Computed values

VPSe [#71], (001) plane strained biaxially by +0.75%; r²SCAN; longest V bond length in the first coordination shell 2.801 Å; (001) out-of-plane strain -0.439 %